Within DFT (r2SCAN), interstitial Na at the SiO2/Si(110) interface, graded model (1.59·10¹⁴ at./cm²) (remark: includes band bending; an idealized interface; this method failed its lab check) is found to have an upward shift of the SiO2 band edges relative to silicon caused by the dopant of -1.77 eV.

In in place of Si at the interface of β-Si3N4 on Si(111) (1.95×10¹⁴ per cm²) was studied in hybrid DFT (HSE06) (remark: includes band bending; an idealized interface; this method failed its lab check), where its upward shift of the Si3N4 band edges relative to silicon caused by the dopant equals 0.27 eV.